DFT results

crystal	space group	method	ΔE_f [eV per atom]
trigonal SrPbV2O8	No. 147	r2SCAN meta-GGA	-2.32